[r²SCAN with HSE06 band edges] YRbO2 (space group No. 166), substitutional nitrogen on the oxygen site: (−/0) thermodynamic transition level above the valence band edge = 2.48 eV, (−/0) thermodynamic transition level below the conduction band edge = 2.68 eV